First-principles data

Ni₂Ge/CdSe(101̄0) contact by r2SCAN → specific interfacial energy 1.05 J m-2
TiZn2 on AlSb(001) by r2SCAN → specific interfacial energy 0.78 J m-2
Mg/β-Ga₂O₃(100) contact by r2SCAN → specific interfacial energy -4.96 J m-2
TaSi₂/Si(110) contact, with segregated B by r2SCAN → specific interfacial energy 1.58 J m-2